Crystal  Space group  Theory  Result
Ge2 S8 Si1 Sn1  P-4  r2SCAN+D3(BJ)-ATM  computed smallest valence-to-conduction band gap at the same k-point 2.858 eV
Ga1 P3 Te4 Y8  R-3m  r2SCAN+rVV10  Im ε_inter at ħω = 0.5 eV 9.1; Im ε_inter at ħω = 0.75 eV 9.9; Im ε_inter at ħω = 1 eV 12; Im ε_inter at ħω = 1.25 eV 8.9; Im ε_inter at ħω = 1.5 eV 8.1; Im ε_inter at ħω = 2 eV 5.0